According to DFT (LDA), ZnSn₂PbSe₄ [Cm] has a unit-cell volume (Z = 2) of 413.8 Å³.